Simulation summary

nickeline (NiAs) (space group P6₃/mmc, no. 194) by r2SCAN meta-GGA => volume of the conventional unit cell 56.36 Å³, number of atoms in the cell 4
Ni₆CoAl (space group P4/mmm, no. 123) by EAM (force field) => volume of the conventional unit cell (Z = 1) 91.87 Å³
VNiP (space group F4̄3m, no. 216) by DFT (PBE) => volume of the conventional unit cell 162.5 Å³, number of atoms in the cell 12
MgZnO₂ (space group P3m1, no. 156) by rigid-ion Morse (force field) => volume of the conventional unit cell 47.37 Å³, number of formula units Z 1
K₅ScO₄ (space group Pmmn, no. 59) by r2SCAN+rVV10 => volume of the conventional unit cell (20 atoms) 407.0 Å³, volume per atom 20.35 Å³
HfTiC (space group P4/mmm, no. 123) by r2SCAN meta-GGA => volume of the conventional unit cell (Z = 1) 44.40 Å³
RbLiH₂I₄ (space group I222, no. 23) by MACE-MPA-0 (machine-learned potential) => volume of the conventional unit cell 581.9 Å³, number of atoms in the cell 16
FeSi-type PdGa by DFT-LDA => volume of the conventional unit cell (Z = 4) 113.0 Å³
Pd₆Zn₂B (space group R3̄, no. 148) by r2SCAN meta-GGA => volume of the conventional unit cell (hexagonal axes) 378.5 Å³, number of formula units Z 3
La3ScO6 (space group R3) by SevenNet-l3i5+D3(BJ) (machine-learned potential) => volume of the conventional unit cell (hexagonal axes, 30 atoms) 467.8 Å³, volume per atom 15.59 Å³
InSbSe₃ (space group R3m, no. 160) by PBE+D3(BJ) => volume of the conventional unit cell (hexagonal axes, Z = 3) 383.4 Å³, volume per atom 25.56 Å³
KSr5TaO8 (space group Immm) by r2SCAN meta-GGA => volume of the conventional unit cell (Z = 2) 520.8 Å³
AuZn₂Bi (space group P2₁/m, no. 11) by r2SCAN+rVV10 => volume of the conventional unit cell (80 atoms) 1632 Å³
MgTlAs (space group P4/nmm) by r2SCAN meta-GGA => volume of the conventional unit cell (6 atoms) 153.5 Å³, volume per atom 25.58 Å³
Pt₃Bi₂ (space group P6̄m2, no. 187) by r2SCAN+rVV10 => volume of the conventional unit cell (Z = 1) 105.6 Å³
TaSbO₅ (space group I4mm, no. 107) by DFT (PBE) => volume of the conventional unit cell 267.2 Å³, number of atoms in the cell 14
TlAg2CeBr6 (space group R3) by r2SCAN+U => volume of the conventional unit cell (hexagonal axes, Z = 3) 979.8 Å³, volume per atom 32.66 Å³
MgTi₂Pt₂ (space group P4/mbm, no. 127) by r2SCAN meta-GGA => volume of the conventional unit cell (Z = 2) 168.5 Å³
YbCuSb (space group P6₃/mmc, no. 194) by BEEF-vdW => volume of the conventional unit cell (Z = 2) 140.0 Å³
ordered PbGe₁.₅Si₁.₅ (space group Amm2, no. 38) by SCAN => volume of the conventional unit cell 412.3 Å³, number of atoms in the cell 16
Ti4CN2 (space group I4/mmm) by DFT (PBEsol) => volume of the conventional unit cell (Z = 2) 150.7 Å³
AgPtCuAl₅ (space group P4mm, no. 99) by DFT (PBEsol) => volume of the conventional unit cell (Z = 1) 119.8 Å³
SrAuAs (space group P6₃/mmc, no. 194) by DFT (PBEsol) => volume of the conventional unit cell 144.4 Å³, number of formula units Z 2
Cs₂GeI₃Cl₃ (space group R3m, no. 160) by HSE06 hybrid DFT => volume of the conventional unit cell (hexagonal axes, 27 atoms) 1095 Å³, volume per atom 40.55 Å³